formula  space group  functional  remark  result
FeGaSn  F-43m  r²SCAN  not the ground state; doubtful  unit cell volume (Z = 4) 206.0 Å³
TiRhAl5  P4/mmm  mBEEF  -  unit cell volume 110.5 Å³; number of atoms in the cell 7
TiSi2C3  P3m1  PET-OMat-S (machine-learned potential)  -  volume of the unit cell 137.2 Å³; number of atoms in the cell 12
Mg2HfAl  P4/mmm  MACE-MPA-0 (machine-learned potential)  -  cell volume 79.60 Å³; number of atoms in the cell 4; volume per atom 19.90 Å³